Simulation summary

According to r2SCAN meta-GGA, K5SiO4(OH) (C2/m, #12) has a computed Eg (direct) of 3.87 eV.
At the HSE06 hybrid DFT level, K3U4O12 (R-3m, #166) shows a computed Eg (direct) of 2.92 eV.
According to r2SCAN meta-GGA, TlGaGeF6 (C2, #5) has a computed Eg (direct) of 4.82 eV and a computed band-gap energy (incl. SOC) of 4.55 eV.
At the HSE06 hybrid DFT level, LiSbTeO6 (P-31c, #163) shows a computed Eg (direct) of 4.54 eV, a computed band-gap energy (incl. SOC) of 4.33 eV and a computed lowest direct bandgap including spin-orbit interaction of 4.55 eV.
At the HSE06 hybrid DFT level, Tl2GeO3 (Cmc2_1, #36) shows a computed Eg (direct) of 3.57 eV.
At the HSE06 hybrid DFT level, zinc pyroarsenate (C2/m, #12) shows a computed Eg (direct) of 4.64 eV and a computed band-gap energy (incl. SOC) of 4.17 eV.
As measured, GeS2 (phase not stated) has a density of 2.94 g/cm³ (287 K). According to HSE06 hybrid DFT, germanium disulphide (I-42d, #122) has a computed Eg (direct) of 3.88 eV, a density of 3.07 g/cm³ and an E_compound − E_competing phases of 29 meV/atom.
At the HSE06 hybrid DFT level, Fr2MnS2 (Ibam, #72) shows a computed Eg (direct) of 3.11 eV and a computed band-gap energy (incl. SOC) of 2.93 eV.
At the HSE06 hybrid DFT level, ZrSnO4 (I-4m2, #119) shows a computed Eg (direct) of 5.28 eV, a computed band-gap energy (incl. SOC) of 4.95 eV and a computed lowest direct bandgap including spin-orbit interaction of 5.28 eV.
According to HSE06 hybrid DFT, Rb4KNp3O12 (Im-3m, #229) has a computed Eg (direct) of 2.88 eV.
According to HSE06 hybrid DFT, ZrSn2O4 (C2/m, #12) has a computed Eg (direct) of 2.71 eV and a computed band-gap energy (incl. SOC) of 2.14 eV.
At the r2SCAN meta-GGA level, K2Sb4O11 (C2/m, #12) shows a computed Eg (direct) of 2.88 eV and a computed band-gap energy (incl. SOC) of 2.84 eV.